{"formula": "MnPt4Al3 intermetallic", "sg": "R-3m", "xc": "r²SCAN", "450 nm reflectance [%]": 40, "550 nm reflectance [%]": 52, "633 nm reflectance [%]": 65, "650 nm reflectance [%]": 67}